Simulation summary

DFT (r2SCAN) gives AgCuIn2S4 (silver copper indium sulfide) (I-42m) a volume of 22.8 Å³/atom. hybrid DFT (HSE06) gives the N_{O}–V_{Zn} center in wurtzite ZnO (P63mc) (remark: N_O–v_Zn can rearrange into a lower defect) a binding energy (positive if they attract) (Fermi level at mid-gap) of 2.39 eV, a binding energy (positive if they attract) (Fermi level at the conduction band's bottom) of -0.44 eV and a binding energy (positive if they attract) (between neutral defects) of 2.40 eV. DFT (r2SCAN) gives YAlWO6 (yttrium aluminum tungsten oxide) (P-31c) a highest phonon frequency of 838 cm-1, a mean phonon frequency of 401 cm-1, a Debye temperature of the mean phonon frequency of 770 K, a widest phonon gap of 36 cm-1, a zero point energy of 74.6 meV/atom and an isochoric specific heat at 298 K of 0.409 J/(g K). DFT (r2SCAN) predicts that NaBa2Fe2N3 (C2/c) has a volume of 18.1 Å³/atom. DFT (PBEsol) predicts that Co (Pm-3n) has a magnetic moment of 1.66 μB/atom. Experiment gives Co (P63/mmc) a saturation moment per atom of 1.72 μB (bulk). DFT (r2SCAN) predicts that intermetallic CaPt2Au10 (Fmmm) has a plasma frequency of 4.69 eV, a rms Fermi velocity of 7.68 ×10⁵ m/s, a resistivity times mean free path of 18.2 ×10⁻¹⁶ Ω m², a lowest plasma frequency of 4.00 eV, a highest plasma frequency of 5.08 eV and a resistivity times mean free path along best axis of 16.1 ×10⁻¹⁶ Ω m². r²SCAN+rVV10 predicts that CdZn2Cl6 (cadmium zinc chloride) (C2/c) has a nearest neighbours (Zn–Cl) of 2.24 Å and a nearest neighbours (Cd–Cl) of 2.55 Å. DFT (PBEsol) predicts that Ca6Se3S2 (C2/m) has a volume of 25.9 Å³/atom. DFT (r2SCAN) predicts that YCuAu4Ga2 (R-3m) has a shear modulus of 26.8 GPa, a Young's modulus of 74.4 GPa, a Poisson ratio of 0.39, a density of 12.4 g/cm³, a hydrostatic bulk modulus of 106 GPa and a universal anisotropy index of 2.0. HSE06 + spin-orbit coupling predicts that conduction-band electrons in K3Na2LiTeO6 (Cc) has a Seebeck coefficient at 900 K (doping 1e+18 per cm³) of -535 μV/K, a Seebeck coefficient at 900 K (doping 1e+19 per cm³) of -339 μV/K and a Seebeck coefficient at 900 K (doping 1e+20 per cm³) of -157 μV/K. r²SCAN+rVV10 gives Mg8Sn3Se14 (magnesium tin selenide) (P2/c) a formation energy of -1.08 eV/atom. DFT (r2SCAN) gives MgNiCu4Zn2 (P4/mmm) a resistivity times mean free path along worst axis of 8.70 ×10⁻¹⁶ Ω m². r²SCAN+rVV10 predicts that Fm-3m HfN(100) on Pnnm CaCl2(100) has a shortest distance across of 2.66 Å and an interface dipole of -2.02 eV. DFT-LDA predicts that NbSi2 (P6/mmm) (remark: doubtful) has a density of states within about 0.2 eV of the Fermi level of 0.609 states/eV per atom and a mean Fermi velocity of 6.533 10⁵ m/s. r²SCAN+U gives Rb4BiPu3O12 (rubidium bismuth plutonium oxide) (P-1) an electrons per atom (filled shells, Rb 4p) of 5.9, a band centre from the valence band top (filled shells, Rb 4p) of -9.49 eV, an electrons per atom (filled shells, Bi 6s) of 1.7, a band centre from the valence band top (filled shells, Bi 6s) of -8.30 eV, an electrons per atom (filled shells, Bi 6p) of 1.3 and a band centre from the valence band top (filled shells, Bi 6p) of -3.78 eV. DFT (r2SCAN) gives Na2ZnSi (sodium zinc silicide) (Cmcm) a colour CIELAB (L*) of 76, a colour CIELAB (a*) of -3, a colour CIELAB (b*) of -2 and a colour CIELAB (C*) of 4. DFT (r2SCAN) predicts that Sc3Ge2 (scandium germanide) (P4/mbm) has a superconducting gap of 0.21 meV, a gap spread of 130 %, a London penetration depth of 79 nm, a coherence length of 190 nm, a Sommerfeld coefficient with phonon enhancement of 15 mJ/(K² mol of formula units) and a states of both spins at Fermi level of 0.87 per eV per atom. DFT (r2SCAN) predicts that AuPF6 (Fm-3m) has a computed smallest direct gap of 1.845 eV. DFT (r2SCAN) gives Ba5Os3O15Cl (P63cm) (remark: without LO-TO splitting) a highest zone-center phonon of 937 cm-1. r²SCAN+U predicts that double perovskite Sr2NiIrO6 (P21/c) has an electron effective mass of 3.60 m_e. MACE-MPA-0 (machine-learned potential) predicts that Co2Ni2GeTi (P4mm) (remark: doubtful: it relaxed to a cell whose proportions differ from the given one's by over 8%) has an elastic constant C11 of 172.4 GPa, an elastic constant C12 of 215.2 GPa, an elastic constant C13 of 174.0 GPa, an elastic constant C33 of 207.2 GPa and an elastic constant C44 of 59.76 GPa. DFT (r2SCAN) gives KCuScS3 (P21/m) a plasma frequency of 1.74 eV, a rms Fermi velocity of 2.20 ×10⁵ m/s, a resistivity times mean free path of 38.6 ×10⁻¹⁶ Ω m², a lowest plasma frequency of 0.73 eV, a highest plasma frequency of 2.58 eV and a resistivity times mean free path along best axis of 18.7 ×10⁻¹⁶ Ω m². r²SCAN with HSE06 band edges gives the C_{O} defect in cubic La2O3 (in the growth limit that most favours this defect) a formation energy with Fermi level at valence band top (charge +4) of -8.13 eV, a formation energy with Fermi level at valence band top (charge +3) of -5.17 eV, a formation energy with Fermi level at valence band top (charge +1) of 0.15 eV, a formation energy with Fermi level at valence band top (charge -1) of 6.22 eV and a formation energy with Fermi level at valence band top (charge -2) of 9.95 eV. DFT (r2SCAN) predicts that Ba3Cu2P4 (barium copper phosphide) (C2/m) has a field gradient Vzz (Cu) of 6.91 ×10²¹ V/m², a field gradient's asymmetry (Cu) of 0.07, a quadrupole coupling size (Cu) of 36.8 MHz and a highest NQR line (Cu) of 18.4 MHz.